Computed values

When Ca10PbSb5 [C2/m] (close pair) is calculated with PBEsol, the energy of the pair relative to the two isolated defects is -0.064 eV.